Simulation summary

Formula; Symmetry; Case; Theory; Remark; Result
Sr2SnSb4; P-4m2; -; r2SCAN+rVV10; -; "number of electrons in occupied 5s states per Sn atom 1.4; normalized first moment of the occupied Sn 5s projected density of states about E_F -8.37 eV; number of electrons in occupied 5p states per Sn atom 2.5; number of electrons in occupied 5s states per Sb atom 1.7; normalized first moment of the occupied Sb 5s projected density of states about E_F -9.09 eV; number of electrons in occupied 5p states per Sb atom 3.9"
CaSiN2; Pbca; Ni on Ca's site, site 8c at 0.24 0.51 0.57; r2SCAN with HSE06 band edges; further charges may be stable; "charge-state transition level (2+/0) referenced to the VBM 0.20 eV; charge-state transition level (2+/0) under the CBM 4.55 eV; charge-state transition level (0/1−) referenced to the VBM 2.14 eV; charge-state transition level (0/1−) under the CBM 2.60 eV; charge-state transition level (1−/2−) referenced to the VBM 3.08 eV; charge-state transition level (1−/2−) under the CBM 1.67 eV"
Nb4Al3; Cmmm; Sn substitutional on Al (Sn_Al), sublattice concentration 1/12; r2SCAN+SOC; -; energy of substitution 1.12 eV
K2CdSnO4; C2; -; r²SCAN; -; cell volume per atom 17.8 Å³/atom
3R-MoS2; -; -; r2SCAN+rVV10; -; "sum of the elastic compliance constants s11 and s12 at 0 K 3.51 1/TPa; compliance coefficient S13 (0 K) -1.04 1/TPa; compliance coefficient S33 (0 K) 24.2 1/TPa"
Ho3Sc2S7; Cm; -; r²SCAN; -; "shear modulus μ 48 GPa; Young's modulus 121 GPa"
C3H3AgN2O3S; P21/c; -; r2SCAN+rVV10; -; "number of electrons in occupied 2p states per N atom 3.2; band center ε_2p − E_VBM of occupied N states -5.70 eV; number of electrons in occupied 1s states per H atom 0.6; band center ε_1s − E_VBM of occupied H states -7.73 eV; number of electrons in occupied 3p states per S atom 1.2; band center ε_3p − E_VBM of occupied S states -7.04 eV"
LaY7O12; C2/c; (110) slab, YO2-terminated, with O beneath, from the bulk band edges; r²SCAN; -; valence band maximum below the vacuum level 4.70 eV
MgBe4Se3S2; Cmc21; -; r2SCAN+rVV10; -; cell volume per atom 17.5 Å³/atom
La2PdPt4Ga3; P-4m2; -; r²SCAN; -; "interband contribution to ε_2 at 0.5 eV 89; interband contribution to ε_2 at 0.75 eV 61; interband contribution to ε_2 at 1 eV 37; interband contribution to ε_2 at 1.25 eV 33; interband contribution to ε_2 at 1.5 eV 21; interband contribution to ε_2 at 2 eV 16"
ordered OsAs1.5P0.5; Pm; -; r²SCAN; -; formation energy -0.35 eV per atom
Zr5CdPb3; P63/mcm; -; r²SCAN; -; "interband contribution to ε_2 at 3 eV 14; interband contribution to ε_2 at 5 eV 12"